First-principles data

## TaLiTeO$_6$ (R3, no. 146), temperature: 300, mass of: Li, mass: 23.0
Boltzmann equation in the hybrid HSE06, with Li's mass set to 23 results
mean lattice thermal conductivity at 300 K by the Boltzmann equation in HSE06, with one element's mass changed: 7.68 W/(m K)
lattice thermal conductivity in its best direction at 300 K by the Boltzmann equation in HSE06, with one element's mass changed: 10.25 W/(m K)
lattice thermal conductivity in its worst direction at 300 K by the Boltzmann equation in HSE06, with one element's mass changed: 6.39 W/(m K)
ratio of the best direction's lattice thermal conductivity to the worst's at 300 K by the Boltzmann equation in HSE06, with one element's mass changed: 1.60
mean lattice thermal conductivity with one isotope of each element at 300 K by the Boltzmann equation in HSE06, with one element's mass changed: 7.73 W/(m K)
mean width of the phonons, as a share of their frequency, at 300 K by the Boltzmann equation in HSE06, with one element's mass changed: 2.14 %

## Lu$_2$O$_4$ (C2/m, no. 12), temperature: 300, mass of: Lu, mass: 88.9
Boltzmann equation in the hybrid HSE06, with Lu's mass set to 88.9 results
mean lattice thermal conductivity at 300 K by the Boltzmann equation in HSE06, with one element's mass changed: 20.64 W/(m K)
lattice thermal conductivity in its best direction at 300 K by the Boltzmann equation in HSE06, with one element's mass changed: 22.54 W/(m K)
lattice thermal conductivity in its worst direction at 300 K by the Boltzmann equation in HSE06, with one element's mass changed: 17.95 W/(m K)
ratio of the best direction's lattice thermal conductivity to the worst's at 300 K by the Boltzmann equation in HSE06, with one element's mass changed: 1.26
mean lattice thermal conductivity with one isotope of each element at 300 K by the Boltzmann equation in HSE06, with one element's mass changed: 20.65 W/(m K)
mean width of the phonons, as a share of their frequency, at 300 K by the Boltzmann equation in HSE06, with one element's mass changed: 1.05 %